Simulation summary

TaTiGaO$_{6}$ (P4$_{2}$nm); r2SCAN meta-GGA; depth of the self-trapped electron's level 1.12 eV; electron self-trapping energy 0.29 eV; depth of the level of an electron self-trapped on Ta 0.00 eV